DFT results

Tl2InPaTe4 in P2/m
functional: r2SCAN+rVV10
distance to the convex hull: 49 meV atom⁻¹
cohesive energy (E_coh): 3.64 eV/atom
DOS at the Fermi level: 0.35 per eV per atom
γ_band: 6.48 mJ/(mol K²)
density: 7.67 g/cm^3
formation energy E_f calculated with spin–orbit coupling (SOC): -0.584 eV/atom

Nd3Tl5 in Cmcm
functional: r2SCAN
remark: 4f levels left out
distance to the convex hull: 0.0 meV atom⁻¹
DOS at the Fermi level: 0.52 per eV per atom
γ_band: 9.84 mJ/(mol K²)
density: 10.6 g/cm^3
formation energy E_f calculated with spin–orbit coupling (SOC): -0.542 eV/atom

MgPdPt6 in P4/mmm
functional: r2SCAN
distance to the convex hull: 13 meV atom⁻¹
cohesive energy (E_coh): 5.32 eV/atom
DOS at the Fermi level: 1.04 per eV per atom
γ_band: 19.68 mJ/(mol K²)
density: 17.82 g/cm^3
formation energy E_f calculated with spin–orbit coupling (SOC): -0.318 eV/atom

Hf2Pd2Cu2InGa in P-4m2
functional: r2SCAN
distance to the convex hull: 56 meV atom⁻¹
cohesive energy (E_coh): 4.74 eV/atom
DOS at the Fermi level: 0.34 per eV per atom
γ_band: 6.48 mJ/(mol K²)
density: 11.35 g/cm^3
formation energy E_f calculated with spin–orbit coupling (SOC): -0.494 eV/atom

RhIr2Ga8 in C2/m
functional: r2SCAN
distance to the convex hull: 113 meV atom⁻¹
cohesive energy (E_coh): 4.19 eV/atom
DOS at the Fermi level: 0.24 per eV per atom
γ_band: 6.1 mJ/(mol K²)
density: 9.57 g/cm^3
formation energy E_f calculated with spin–orbit coupling (SOC): -0.333 eV/atom

Ti4NbIr in C2/m
functional: r2SCAN
distance to the convex hull: 22 meV atom⁻¹
cohesive energy (E_coh): 5.77 eV/atom
DOS at the Fermi level: 1.06 per eV per atom
γ_band: 14.94 mJ/(mol K²)
density: 8.09 g/cm^3
formation energy E_f calculated with spin–orbit coupling (SOC): -0.389 eV/atom

MnPd2Zn in I4/mmm
functional: r2SCAN
distance to the convex hull: 4 meV atom⁻¹
cohesive energy (E_coh): 3.79 eV/atom
DOS at the Fermi level: 0.15 per eV per atom
γ_band: 1.44 mJ/(mol K²)
density: 9.64 g/cm^3

Y5Rh2 in C2/c
functional: r2SCAN
distance to the convex hull: 0.0 meV atom⁻¹
cohesive energy (E_coh): 5.08 eV/atom
DOS at the Fermi level: 1.09 per eV per atom
γ_band: 17.92 mJ/(mol K²)
density: 5.83 g/cm^3

Eu2TiSbO7 in Ima2
functional: r2SCAN
distance to the convex hull: 0.0 meV atom⁻¹
cohesive energy (E_coh): 5.78 eV/atom
DOS at the Fermi level: 0.70 per eV per atom
γ_band: 18.3 mJ/(mol K²)
density: 6.88 g/cm^3
formation energy E_f calculated with spin–orbit coupling (SOC): -2.919 eV/atom

Y2NiRuGa4 in Amm2
functional: r2SCAN
distance to the convex hull: 30 meV atom⁻¹
cohesive energy (E_coh): 4.46 eV/atom
DOS at the Fermi level: 0.67 per eV per atom
γ_band: 12.64 mJ/(mol K²)
density: 7.20 g/cm^3

Ba2IrCuGa6 in R-3m
functional: r2SCAN
distance to the convex hull: 64 meV atom⁻¹
cohesive energy (E_coh): 3.66 eV/atom
DOS at the Fermi level: 0.42 per eV per atom
γ_band: 9.8 mJ/(mol K²)
density: 7.14 g/cm^3
formation energy E_f calculated with spin–orbit coupling (SOC): -0.447 eV/atom

Cu2CoTeO6 in C2/c
functional: r2SCAN+U
distance to the convex hull: 98 meV atom⁻¹
DOS at the Fermi level: 0.10 per eV per atom
γ_band: 2.5 mJ/(mol K²)
density: 6.07 g/cm^3
N(EF) including spin-orbit coupling: 0.11 per eV per atom